hexagonal RaZn(CO3)F2 in P6_3/m
functional: r²SCAN shifted to the HSE06 gap
energy at which direct absorption first reaches 1 per micrometre: 7.84 eV
calculated absorption onset relative to the band gap: 1.03 eV
energy at which direct absorption first reaches 10 per micrometre: 8.48 eV
optical absorption coefficient for vertical transitions at a wavelength of 589 nm: 0.00 per μm
ideal solar conversion efficiency of a 0.5 micron thick PV cell without phonon-assisted absorption: 0.0 %

monoclinic Ag2HgGeTe3S in Cm
functional: r²SCAN+rVV10
V/N: 29 Å^3/atom

ringwoodite (magnesium orthosilicate), interstitial magnesium
functional: r²SCAN with HSE06 band edges
remark: further charges may be stable
zero-phonon transition energy for hole capture by the q = +1 defect: 5.02 eV
relaxation energy E_rel (hole capture, initial charge +1): 2.53 eV
average phonon energy for hole capture in charge state +1: 72 meV
HR factor S, lower limit (h⁺ capture, charge state +1): 35.3
classical nonradiative hole-trapping barrier (defect charge +1 before capture): 0.61 eV
free-to-bound emission peak (radiative hole capture, initial q = +1): 2.48 eV

tetragonal Hf2ZrNi4Bi4 in I-42m
functional: DFT-r2SCAN
highest infrared-active longitudinal optical mode frequency: 240 cm⁻¹

NiV(BO3)2 in P-1, at 300 K
functional: r²SCAN+U
cutoff frequency for 50% of the phonon heat transport: 121 cm⁻¹
cutoff frequency for 90% of the phonon heat transport: 270 cm⁻¹

tetragonal Rh5SnAs in P4/mmm
functional: DFT-r2SCAN
perceptual lightness L*: 83
redness (a*): -3
yellowness (b*): 1
C*_ab: 3

monoclinic chromium tetrafluoride (CrF4) in C2/c, (310) face, F-terminated, with half a layer of F, F, half a layer of F, F, F, Cr2F, 2 F, half a layer of F, F, 2 Cr, 3 F, half a layer of F and F beneath, from the bulk band edges
functional: r²SCAN+U+rVV10
surface EA: 8.1 eV

tetragonal CrFe2Pd2 in I4/mmm, under 4.5 GPa
functional: DFT-PBEsol
remark: doubtful
lowest optical-branch frequency at the BZ center (negative for an imaginary mode): 105.7 cm⁻¹